DFT results

Hf₆TiIn (#123)
functional: r²SCAN
volume of the unit cell: 171.3 Å³
number of formula units Z: 1
volume per atom: 21.41 Å³

Mg4Ni3Mn5O16 (P2/m)
functional: r²SCAN+U
volume of the unit cell: 291.8 Å³
number of formula units Z: 1
volume per atom: 10.42 Å³

cubic SrTiO3 (Pm-3m)
functional: rev-vdW-DF2
volume of the unit cell: 60.57 Å³
number of formula units Z: 1

Sc₂In₂AlN₅ (#160)
functional: r²SCAN
volume of the unit cell (hexagonal axes): 338.0 Å³
number of atoms in the cell: 30

BiIn₃₁Sn₈S₃₂ (#146)
functional: HSEsol
volume of the unit cell (hexagonal axes, 216 atoms): 5718 Å³

ScAlN2 (P-4m2)
functional: PBEsol
volume of the unit cell: 49.13 Å³
number of atoms in the cell: 4

Sr₂CuGaO₃S (#129)
functional: HSE06
volume of the unit cell (16 atoms): 236.1 Å³

V₂AlC MAX phase (#194)
functional: r²SCAN
volume of the unit cell: 94.56 Å³
number of atoms in the cell: 8

Li₁₁Ta₃O₁₂F₂ (#12)
functional: r²SCAN+rVV10
volume of the unit cell (56 atoms): 486.1 Å³
volume per atom: 8.680 Å³

C₄H₁₁NO₂S (#31)
functional: CHGNet 0.3.0+D3(BJ) (machine-learned potential)
remark: doubtful: it relaxed to a cell whose proportions differ from the given one's by over 8%
volume of the unit cell: 319.0 Å³
number of formula units Z: 2

VWS4 (C2/m)
functional: HSE06+D3(BJ)
volume of the unit cell: 385.9 Å³
number of formula units Z: 4

Nb5Si2As (I4/mcm)
functional: r²SCAN
volume of the unit cell (Z = 4): 519.0 Å³

K₂Cu₂ThS₄ (#12)
functional: r²SCAN
volume of the unit cell: 416.9 Å³
number of formula units Z: 2
volume per atom: 23.16 Å³

MgZnCd₃STe₄ (#9)
functional: PET-MAD-S 1.6 (machine-learned potential)
volume of the unit cell (40 atoms): 1246 Å³

Sc₃Ti₃FeBi₂ (#189)
functional: WC
remark: doubtful
volume of the unit cell (9 atoms): 181.0 Å³

SnMgSe₂ (#187)
functional: rVV10
volume of the unit cell (8 atoms): 263.9 Å³